## Nd3PuN4 [P2/c, No. 13]
r²SCAN results
abs(ms) on Pu (SOC, no 4f moments): 3.79 μ_B